When RuAl (110) on Mo₂N (001) (anti-anatase type) is calculated with r2SCAN+rVV10 (remark: this method failed its lab check), the interface separation energy is 3.78 J/m2, the work of adhesion Wad (at most 2γ_metal) is 3.78 J/m2 and the equilibrium wetting angle θeq is 67 °.
We ran r2SCAN+rVV10 on AgAlSe₂ (P4₂/m) and found that its mh* (ab plane) is 1.1 m_0 and its effective hole mass along the crystallographic c axis is 0.41 m_0.